First-principles data

compound	space group	method	result
rutile HfO2	P42/mnm	WC	volume of the conventional unit cell (Z = 2) 74.29 Å³
MgS2O7 (magnesium disulfate)	P-1, no. 2	r2SCAN	volume of the conventional unit cell 270.2 Å³; number of atoms in the cell 20
HfS5TeW2	P3m1, no. 156	rVV10	volume of the conventional unit cell (Z = 1) 188.7 Å³
Be2HgMgTe4	R3m, no. 160	MACE-MPA-0+D3(BJ) (machine-learned potential)	volume of the conventional unit cell (hexagonal axes, 24 atoms) 663.3 Å³